ZrRuNiZn (F-43m) by BEEF-vdW → D(E) averaged from about 0.2 eV below to about 0.2 eV above EF 0.347 states/eV per atom, average vF 3.474 10⁵ m/s